Task: estimate the r2SCAN+U result for VBaO$_3$ in Cm, #8.
Answer: unit-cell volume (Z = 6) 400.5 Å³

Task: estimate the MS-PBEl result for TaNbZr$_2$N$_4$ in Pmm2, #25.
Answer: cell volume 90.42 Å³ and number of atoms in the cell 8